First-principles data

BaPtSb [P-6m2, #187] / PET-MAD-S 1.6 (machine-learned potential) / unit cell volume 89.28 Å³ / number of formula units Z 1
Fe2P2O7 (ferrous pyrophosphate) [C2/m, #12] / MACE-MPA-0 (machine-learned potential) (remark: doubtful: it relaxed to a cell whose proportions differ from the given one's by over 8%) / volume of the unit cell 253.5 Å³ / number of formula units Z 2 / volume per atom 11.52 Å³
AuIr2Ti [P4/mmm, #123] / WC / unit-cell volume 59.54 Å³ / number of atoms in the cell 4
CsGe4Ni4Sc16Te16 [P-6m2, #187] / r2SCAN+rVV10 / unit cell volume 1137 Å³ / number of formula units Z 1 / volume per atom 27.74 Å³
tetragonal bismuth oxyiodide / revPBE+D3(BJ) / volume of the unit cell (Z = 2) 143.7 Å³
antifluorite Li2S [Fm-3m] / PBEsol / volume of the conventional unit cell 180.7 Å³ / number of atoms in the cell 12
AsIn4Sb3 [P-4m2, #115] / PBEsol / unit cell volume 264.2 Å³ / number of formula units Z 1
GeO4Sr3 [Amm2, #38] / SevenNet-0 (machine-learned potential) / unit cell volume (Z = 2) 269.8 Å³
GeHf3O8 [P-4m2, #115] / r2SCAN+SOC / unit cell volume (Z = 1) 130.3 Å³ / volume per atom 10.86 Å³
Ti4Ta2In3N3 [C2/c] / r²SCAN / unit cell volume (48 atoms) 699.4 Å³
Cu7Pd2 [P-31m, #162] / PET-OMat-S (machine-learned potential) / cell volume 114.4 Å³ / number of atoms in the cell 9
Ni9Sb2Zr [P4/mmm, #123] / r²SCAN / volume of the conventional unit cell (Z = 1) 151.9 Å³
FeGeHLa [P4/nmm, #129] / r²SCAN / volume of the conventional unit cell (8 atoms) 136.8 Å³
Na3S6Sc2Zr [C2/m, #12] / r²SCAN / volume of the unit cell (Z = 2) 479.8 Å³
Ag2LaInSi [I4mm] / r²SCAN / conventional cell volume (10 atoms) 221.3 Å³ / volume per atom 22.13 Å³
Hf4RhCd [P4/mmm] / TPSS / unit cell volume 119.8 Å³ / number of atoms in the cell 6
INNi3Sn2 [R3m, #160] / PBEsol / volume of the conventional unit cell (hexagonal axes, 21 atoms) 357.6 Å³
AlGa5Mn6 [Cmmm, #65] / r²SCAN / unit-cell volume 323.8 Å³ / number of atoms in the cell 24
NaPSSe2 [Immm, #71] / r2SCAN+SOC / cell volume (20 atoms) 551.0 Å³
LiBa4Ga5Se12 [P-421c] / PBE0 / conventional cell volume 1235 Å³ / number of formula units Z 2 / volume per atom 28.07 Å³
α-lithium iodate / PBEsol / volume of the unit cell 128.0 Å³ / number of formula units Z 2
NaCl-type barium sulfide / vdW-DF-cx / unit cell volume (8 atoms) 258.8 Å³
FeNi6Ti [P4/mmm, #123] / r²SCAN / unit cell volume 89.04 Å³ / number of formula units Z 1 / volume per atom 11.13 Å³
Cu2OSc6 [P2_1/c, #14] / r²SCAN / cell volume (18 atoms) 327.4 Å³ / volume per atom 18.19 Å³